First-principles data

Formula, Symmetry, System, Method, Result, measured
PtNa2I6, #162, -, r2SCAN+rVV10, ρ 5.35 g cm⁻³; formation energy with respect to competing phases 131 meV per atom; E_coh 2.52 eV/atom, -
GaMgCl3, #161, -, r2SCAN+rVV10, ρ 2.86 g cm⁻³; formation energy with respect to competing phases 106 meV per atom; E_coh 3.37 eV/atom, -
AlOI, #59, -, rev-vdW-DF2, ρ 4.87 g cm⁻³; formation energy with respect to competing phases 174 meV per atom, -
Ir3Si, #140, -, DFT-r2SCAN, ρ 18.31 g cm⁻³; E_coh 6.91 eV/atom; DOS(EF) 0.578 per eV per atom, density = 18.52 g/cm³ (SeTl type)
SnFeSr2O5, #46, -, r2SCAN+U, ρ 5.45 g cm⁻³, -
AgNaBr2, #123, -, DFT-r2SCAN, ρ 4.83 g cm⁻³; formation energy with respect to competing phases 3 meV per atom; E_coh 2.78 eV/atom, -
Cu2HgI4, P-4m2, -, DFT-r2SCAN, ρ 5.81 g cm⁻³; formation energy with respect to competing phases 23 meV per atom; E_coh 2.15 eV/atom, "Cu2HgI4 (α, F-43m): density = 6.116 g/cm³"
Na2Sr2Ti4VSi2O20P, #7, -, DFT-r2SCAN, ρ 3.27 g cm⁻³; formation energy with respect to competing phases 52 meV per atom; E_coh 6.11 eV/atom, -
PbCsCl3, #148, -, r2SCAN+rVV10, ρ 3.95 g cm⁻³; formation energy with respect to competing phases 61 meV per atom; E_coh 3.34 eV/atom, "PbCsCl3 (cubic perovskite, Pm-3m): density = 4.168 g/cm³ (323 K, X-ray density)"
CdY, #221, -, DFT-PBEsol, ρ 6.661 g cm⁻³; mean nearest-neighbour (NN) spacing 3.194 Å; unit-cell parameter a 3.689 Å; average Cd-site bond length (8 nearest neighbors) 3.194 Å, "a = 3.719 Å (CsCl type, 298 K)"
LiFe4As4, P4mm, -, DFT-r2SCAN, ρ 4.93 g cm⁻³; formation energy with respect to competing phases 127 meV per atom; E_coh 3.63 eV/atom; DOS(EF) 0.36 per eV per atom, -
SrSn3S4, R3m, -, r2SCAN+rVV10, ρ 4.49 g cm⁻³; formation energy with respect to competing phases 43 meV per atom; E_coh 4.06 eV/atom, -
ThCeSb2N2, #99, -, DFT-r2SCAN, ρ 7.74 g cm⁻³; formation energy with respect to competing phases -5 meV per atom; E_coh 5.47 eV/atom; DOS(EF) 0.26 per eV per atom, -
In2MnCl4, #139, -, r2SCAN+U+rVV10, ρ 3.68 g cm⁻³, -
Cu2Gd, #74, -, DFT-r2SCAN, ρ 8.77 g cm⁻³; E_coh 4.14 eV/atom, -
PtBaGe3, #107, -, DFT-PBE, ρ 8.25 g cm⁻³; formation energy with respect to competing phases -93 meV per atom; E_coh 4.37 eV/atom; DOS(EF) 0.32 per eV per atom, -
AlBAs2, #115, -, DFT-PBEsol, ρ 4.319 g cm⁻³; mean nearest-neighbour (NN) spacing 2.216 Å; unit-cell parameter a 3.647 Å; unit cell dimension c 5.423 Å; average As-site bond length (4 nearest neighbors) 2.279 Å, -
Ag2Te, P21/m, -, DFT-PBE, ρ 3.10 g cm⁻³; formation energy with respect to competing phases 114 meV per atom; E_coh 2.43 eV/atom, density = 8.5 g/cm³ (monoclinic); Ag2Te (P21/c): cohesive energy = 2.82 eV per atom (heats of formation)
FeO, #119, -, r2SCAN+U, ρ 4.98 g cm⁻³, "FeO (wüstite, NaCl type, Fm-3m): density = 5.7 g/cm³ (iron-deficient Fe1-xO)"
CsBr3, #140, -, r2SCAN+rVV10, ρ 3.97 g cm⁻³; formation energy with respect to competing phases 25 meV per atom; E_coh 2.38 eV/atom, -
TaTiC2, #166, -, DFT-r2SCAN, ρ 9.86 g cm⁻³; E_coh 7.86 eV/atom; DOS(EF) 0.283 per eV per atom, -
HgNa2Cl4, #74, -, DFT-r2SCAN, ρ 3.63 g cm⁻³; formation energy with respect to competing phases 19 meV per atom; E_coh 2.64 eV/atom, -
CdHF13As2, #14, -, DFT-r2SCAN, ρ 3.76 g cm⁻³; formation energy with respect to competing phases -7 meV per atom; E_coh 3.47 eV/atom, -
W, #229, spin-restricted, DFT-r2SCAN, ρ 19.19 g cm⁻³; E_coh 7.97 eV/atom; DOS(EF) 0.38 per eV per atom, "W (Im-3m): cohesive energy = 8.803 eV per atom (enthalpy of atomisation); W (cubic, Im-3m): density = 19.3 g/cm³"